DFT results

Crystal & Space group & Functional & E_form [eV atom⁻¹] \\
\hline
Th2Os2Ge2C & C2/m & r²SCAN & -0.60 \\